{"formula": "SrAuAl6", "sg": "No. 123", "xc": "r2SCAN", "maximum phonon energy [meV]": 48}
{"formula": "ordered Mg0.5Zn0.5O", "sg": "No. 33", "xc": "r2SCAN", "F_vib including zero-point energy at 50 K [meV atom⁻¹]": 67, "F_vib including zero-point energy at 100 K [meV atom⁻¹]": 66, "F_vib including zero-point energy at 200 K [meV atom⁻¹]": 58, "F_vib including zero-point energy at 298 K [meV atom⁻¹]": 42, "F_vib including zero-point energy at 600 K [meV atom⁻¹]": -40, "F_vib including zero-point energy at 1000 K [meV atom⁻¹]": -206}
{"formula": "K2CuIrH6", "sg": "No. 164", "xc": "HSE06", "lowest Γ-point phonon frequency excluding acoustic modes (imaginary reported as negative) [1/cm]": -31.89}
{"formula": "La3YO6", "sg": "No. 206", "case": "at 300 kelvin", "xc": "r2SCAN", "frequency at which the normalised accumulated lattice thermal conductivity reaches 50% [1/cm]": 45, "frequency at which the normalised accumulated lattice thermal conductivity reaches 90% [1/cm]": 105}
{"formula": "Li2AgScI6", "sg": "No. 146", "xc": "r²SCAN+rVV10 shifted to the HSE06 gap", "RI (long-wavelength limit)": 2.16, "high-frequency dielectric constant ε∞": 4.67, "refractive index at a wavelength of 589 nm": 2.27, "Δn(λ → ∞)": 0.018, "refractive-index anisotropy at 589 nm": 0.022, "Abbe number (νd)": 12}
{"formula": "ordered Cd0.4Zn0.6S0.4Te0.6", "sg": "No. 160", "case": "at 1 gigapascals", "xc": "PBEsol", "lowest Γ-point phonon frequency excluding acoustic modes (imaginary reported as negative) [1/cm]": 23.42}
{"formula": "CsScUSe5(0 1 0) slab", "sg": "No. 63", "case": "outermost layer 2 Se, subsurface Cs", "xc": "r²SCAN+rVV10", "m_loc of the uppermost U sites [μB]": 1.98}
{"formula": "CsNdP4O12 (cesium neodymium tetraphosphate)", "sg": "No. 4", "xc": "r2SCAN", "remark": "without LO-TO splitting", "maximum zone-center phonon frequency (no LO-TO splitting) [1/cm]": 1345}